Computed values

- Hf3Mo2C4 (space group C2/m): DFT-PBEsol cell volume V 224.6 Å³, number of atoms in the cell 18
- YO2 (space group Amm2): AM05 unit cell volume 150.7 Å³, number of formula units Z 4, volume per atom 12.56 Å³
- HgNiF6 (space group #148): r2SCAN+U unit cell volume (hexagonal axes, Z = 3) 301.9 Å³, volume per atom 12.58 Å³
- RhNiAl2 (space group #65): DFT-PBEsol unit cell volume 100.5 Å³, number of atoms in the cell 8, volume per atom 12.57 Å³
- Mo3S4Se2 (space group #8): DFT (LDA) volume of the unit cell (Z = 2) 322.5 Å³
- BaAg3Ge (space group #107): PET-OMAD-S (machine-learned potential) volume of the conventional unit cell (10 atoms) 230.1 Å³
- InAlGa2As2Sb2 (space group #6): MACE-MPA-0 (machine-learned potential) conventional cell volume (8 atoms) 225.2 Å³
- Sn3SiO8 (space group #10): DFT-PBEsol volume of the conventional unit cell 132.6 Å³, number of formula units Z 1, volume per atom 11.05 Å³